Simulation summary

compound; symmetry; functional; calculated band gap [eV]
AlMg₅Pd₆; Immm, no. 71; r²SCAN; 0.00
AsGaIrO₃Sr₂; P4/nmm, no. 129; GGA-PBEsol; 0.00